{"formula": "YAgAs", "sg": "P63/mmc, hexagonal", "xc": "LDA", "cell volume V (Z = 2) [Å³]": 118.9}
{"formula": "TiNbCo4Al2", "sg": "Pmm2, orthorhombic", "xc": "PBEsol", "conventional cell volume [Å³]": 100.3, "number of formula units Z": 1}
{"formula": "CaTiPt2Sn", "sg": "I-4m2", "xc": "HSE06", "unit cell volume (Z = 2) [Å³]": 205.9, "volume per atom [Å³]": 20.59}
{"formula": "LiAgIn2Se4", "sg": "Ama2, orthorhombic", "xc": "r2SCAN", "volume of the unit cell (32 atoms) [Å³]": 875.6}
{"formula": "In5NAs4", "sg": "Imm2, orthorhombic", "xc": "r2SCAN+rVV10", "unit cell volume (Z = 2) [Å³]": 500.7}
{"formula": "InGaTeS2", "sg": "Cmc21, orthorhombic", "xc": "r2SCAN+D3(BJ)+SOC", "cell volume [Å³]": 509.1, "number of atoms in the cell": 20}
{"formula": "Nb2FeC2", "sg": "P4/mbm, tetragonal", "xc": "PBE", "unit cell volume [Å³]": 108.6, "number of atoms in the cell": 10, "volume per atom [Å³]": 10.86}
{"formula": "LuRhS3", "sg": "Pnma, orthorhombic", "xc": "r2SCAN", "unit-cell volume [Å³]": 361.8, "number of atoms in the cell": 20}
{"formula": "Ta", "sg": "Im-3m, cubic", "xc": "PBE", "cell volume [Å³]": 36.58, "number of atoms in the cell": 2}
{"formula": "Rb2LiInBi2", "sg": "Ibam", "xc": "r2SCAN+rVV10", "unit cell volume [Å³]": 851.5, "number of formula units Z": 4}
{"formula": "VS", "sg": "Cmcm", "xc": "r2SCAN", "cell volume [Å³]": 125.8, "number of formula units Z": 4}
{"formula": "MnPt3", "sg": "P4/mmm, tetragonal", "xc": "PBEsol", "remark": "not the ground state", "conventional cell volume (Z = 1) [Å³]": 57.97}
{"formula": "GeSb2S4", "sg": "R-3m, rhombohedral", "xc": "HSE06+D3", "cell volume (hexagonal axes, Z = 3) [Å³]": 459.3}
{"formula": "Mg3S2Se", "sg": "R3m", "xc": "r2SCAN", "volume of the conventional unit cell (hexagonal axes, Z = 3) [Å³]": 429.3}
{"formula": "Si2CSn", "sg": "Fmm2", "xc": "MS1", "volume of the conventional unit cell [Å³]": 299.8, "number of formula units Z": 4}
{"formula": "Mg2Y6Ga3Si", "sg": "I4mm, tetragonal", "xc": "SevenNet-l3i5 (machine-learned potential)", "unit cell volume [Å³]": 581.6, "number of atoms in the cell": 24}